First-principles data

NiVO4 (#12) by DFT (r2SCAN) => total spin moment 1.00 μB/formula unit